Calculated properties

Task: estimate the DFT (PBEsol) result for Lu3La2Na (space group P-3m1, #164).
Answer: unit-cell volume 184.7 Å³, number of formula units Z 1 and volume per atom 30.79 Å³

Q: What does DFT-LDA give for RuZrLiSb (space group F-43m, #216)?
A: The unit-cell volume is 252.7 Å³ and the number of atoms in the cell is 16.

Q: What does HSE06 hybrid DFT give for Zn2PtY3 (space group P4/mmm, #123)?
A: The unit-cell volume (Z = 1) is 133.9 Å³.

Q: What does DFT (PBE) give for PdP2 (space group C2/c, #15)?
A: The unit-cell volume (12 atoms) is 206.3 Å³ and the volume per atom is 17.19 Å³.

Task: estimate the r2SCAN meta-GGA result for defect chalcopyrite In2CdTe4.
Answer: unit-cell volume 508.8 Å³ and number of formula units Z 2

Q: What does HSE06 hybrid DFT give for PdLa (space group P2_1/m, #11)?
A: The unit-cell volume (4 atoms) is 103.1 Å³.

Q: What does vdW-DF2 give for CrMo5Zr2N8 (space group P2/m, #10)?
A: The unit-cell volume (Z = 1) is 179.0 Å³.

Q: What does HSE06 hybrid DFT give for TlSe-type GaInTe2 (space group I4/mcm, #140)?
A: The unit-cell volume is 491.0 Å³, the number of formula units Z is 4 and the volume per atom is 30.69 Å³.

Task: estimate the MACE-MPA-0 (machine-learned potential) result for CdPb4Se5 (space group I4/mmm, #139).
Answer: unit-cell volume 580.8 Å³ and number of formula units Z 2

Task: estimate the DFT-LDA result for Cd4PbSe5 (space group Imm2, #44).
Answer: unit-cell volume (Z = 2) 582.3 Å³

Q: What does HISS give for Zr2N2Se (space group P6_3/mmc, #194)?
A: The unit-cell volume is 150.5 Å³ and the number of formula units Z is 2.

Task: estimate the r2SCAN meta-GGA result for Zn2Ba2Sb2O (space group P6_3/mmc, #194).
Answer: unit-cell volume 371.1 Å³ and number of formula units Z 2